Computed values

Compound	Space group	Method	Result
layered LiRhO2	-	DFT (LDA)	unit cell volume (hexagonal axes, Z = 3) 108.1 Å³; volume per atom 9.005 Å³
BaIn2	Imma, #74	DFT-r2SCAN	unit cell volume 391.3 Å³; number of formula units Z 4; volume per atom 32.61 Å³
HfZrS4	P-4m2, #115	r²SCAN+D3(BJ)+SOC	unit cell volume (6 atoms) 121.9 Å³
NaCl-type zinc sulfide	-	DFT-PBEsol	unit cell volume 126.6 Å³; number of atoms in the cell 8
Pt15Ag4Ge5	P-1, #2	DFT-r2SCAN	unit cell volume (Z = 2) 751.7 Å³
Ti5Zn2Al	I4/mmm, #139	DFT-r2SCAN	unit cell volume (Z = 2) 256.8 Å³
Ta5W	P4/mmm	MS-PBEl	unit cell volume 104.1 Å³; number of atoms in the cell 6; volume per atom 17.36 Å³
TaNb3W2Mo6	Immm, #71	DFT-PBEsol	unit cell volume (24 atoms) 384.7 Å³
gallium(III) telluride	R-3m, #166	PBE+D3(BJ)	unit cell volume (hexagonal axes, 15 atoms) 385.5 Å³
Ti4CN	Cmmm, #65	PET-MAD-S 1.6 (machine-learned potential)	unit cell volume 152.3 Å³; number of formula units Z 2; volume per atom 12.69 Å³
ZrTi3O8	P2, #3	AM05	unit cell volume 128.4 Å³; number of formula units Z 1; volume per atom 10.70 Å³
Y2MnScS6	P2_1/c, #14	DFT-r2SCAN	unit cell volume 407.0 Å³; number of formula units Z 2
Zn6Se5Te	R3	PET-OMAD-S (machine-learned potential)	unit cell volume (hexagonal axes, Z = 3) 837.7 Å³; volume per atom 23.27 Å³
gallium antimonide	-	PET-MAD-S 1.6 (machine-learned potential)	unit cell volume 231.3 Å³; number of atoms in the cell 8
ScPd2In2	P-3m1, #164	DFT-r2SCAN	unit cell volume 99.97 Å³; number of atoms in the cell 5; volume per atom 19.99 Å³
Gd2S3-type Sc2O3	Pnma	DFT-r2SCAN	unit cell volume (20 atoms) 206.5 Å³; volume per atom 10.32 Å³